compound, symmetry, case, method, remark, transition level above valence band (+1/-1) [eV], transition level below conduction band (+1/-1) [eV]
Ba2ScSbO6, Fm-3m, interstitial H, r2SCAN with HSE06 band edges, further charges may be stable, 4.18, 1.16